Simulation summary

KNa2InCl4 (P2/m) / r2SCAN+rVV10 / average volume per atom: 26 Å^3/atom
LaAuGa6 (P4/mmm), +3% equibiaxial strain in (001) / PBEsol / DOS within ~0.2 eV of E_F: 0.282 states/eV per atom / E_strained − E_unstrained: 13.76 meV/atom / average in-plane stress (tensile positive): 3.637 GPa
La2MgPd4Sb3 (P-4m2), 121Sb Mössbauer spectrum / r2SCAN / site-averaged isomer shift δ_IS (rel. to InSb): 1.94 mm/s
Sr2AgF6 (Cmce), absolute temperature 300 K / r2SCAN / phonon frequency at 50% of cumulative κ_lat (grain size 100 nm): 52 cm^-1 / phonon frequency at 90% of cumulative κ_lat (grain size 100 nm): 218 cm^-1
SrYCuTe2S (Cmcm) / r2SCAN+rVV10 / band-gap shift per unit pressure: -54.2 meV/GPa / calculated band gap volume deformation potential: 2.88 eV / bulk modulus: 53.2 GPa
Ta2CSe2 (C2/m) / HSE06+D3(BJ) / DOS within ~0.4 eV of E_F: 0.164 states/eV per atom
Tm2MgTiO6 (P21/c) / r2SCAN+rVV10 / ΔH_f: -3.7 eV per atom
CsTa(AsO4)2 (C2/m) / r2SCAN / nearest-neighbour bond length d(As–O): 1.63 Å / nearest-neighbour bond length d(Ta–O): 1.95 Å / nearest-neighbour bond length d(Cs–O): 3.14 Å
Mg6AuIn (P4/mmm) / r2SCAN / Drude plasma energy ħΩ_p: 7.06 eV / root mean square (RMS) electron velocity on the Fermi surface: 10.7 ×10⁵ m/s / resistivity–mean free path product (ρλ): 11.2 ×10⁻¹⁶ Ω m² / minimum unscreened plasma frequency: 7.05 eV / largest intraband plasma frequency: 7.07 eV / ρλ product along the best axis: 11.1 ×10⁻¹⁶ Ω m²
Zn2GeS4 (I-42m) / HSE06 / ΔH_f: -0.7 eV per atom
Ni2Co4Al3 (P-3m1), with the lattice vectors of Ti2Co4Al3 / r2SCAN / calculated E_gap: 0.0 eV
Ag2PdO3 (P6_3cm) / phonons at Γ and the response to a field (r2SCAN) / ε_s (AMSET input): 14.9 / effective polar optical phonon energy: 37 meV